Simulation summary

PdPtTe2Se2 (Pm, monoclinic), 2D form, 2 ML; optB88-vdW; cleaving energy 0.66 J/m2
NiClI (R3m, rhombohedral), 2D form, 2 ML; PBE+D3(BJ); cleaving energy 0.33 J/m2
2H-TaS2 (P63/mmc), sheet, 2 layers; r²SCAN+D3(BJ)-ATM; cleaving energy 0.33 J/m2
SnSSe (P3m1, trigonal), 2D form, 4 ML; PET-OMAD-S+D3(BJ) (machine-learned potential); cleaving energy 0.54 J/m2